Calculated properties

AuGaBrI3 (P1) / rev-vdW-DF2 / volume of the unit cell 219.9 Å³ / number of atoms in the cell 6
LaMn$_{2}$Si$_{2}$B (P4/mmm) / DFT (r2SCAN) / unit-cell volume (6 atoms) 94.08 Å³
K$_{3}$Ca$_{2}$Cl$_{7}$ (I4/mmm) / revPBE+D3(BJ) / cell volume V 748.8 Å³ / number of formula units Z 2
filled β-Mn-type Mo$_{3}$Pt$_{2}$N / DFT (r2SCAN) / unit-cell volume (Z = 4) 321.6 Å³ / volume per atom 13.40 Å³
In$_{2}$BiSb (P2/m) / r²SCAN+rVV10 / unit cell volume (Z = 2) 277.5 Å³
YFI$_{2}$ (P6$_{3}$/mmc) / rVV10 / unit cell volume 226.8 Å³ / number of atoms in the cell 8 / volume per atom 28.35 Å³
InTeS$_{2}$ (R$\bar{3}$m) / PET-OMAD-S (machine-learned potential) / unit cell volume (hexagonal axes) 297.0 Å³ / number of formula units Z 3
Ca$_{2}$AlF$_{7}$ (Pnma) / r²SCAN+rVV10 / conventional cell volume (Z = 4) 504.0 Å³
BaAg4Al6 (P-6m2) / DFT (r2SCAN) / volume of the unit cell (11 atoms) 212.9 Å³
Cu$_{2}$GaBS$_{4}$ (I$\bar{4}$) / DFT (r2SCAN) / unit cell volume (Z = 2) 260.0 Å³
Ir$_{2}$Co$_{3}$NiAl$_{2}$ (Pmmm) / DFT (r2SCAN) (remark: doubtful) / cell volume V (Z = 1) 99.65 Å³
Pd$_{7}$Cu$_{2}$ (C2/m) / hybrid DFT (HSE06) / unit cell volume 258.1 Å³ / number of formula units Z 2 / volume per atom 14.34 Å³